DFT results

DFT (r2SCAN) run on CoCuLa₂Zn in P2₁/m finished: E above hull = 92 meV/atom, cohesive energy = 3.70 eV per atom, density of states at the Fermi level = 0.69 per eV per atom, Sommerfeld constant without mass enhancement = 8.05 mJ/(mol K²), density ρ = 7.14 g cm⁻³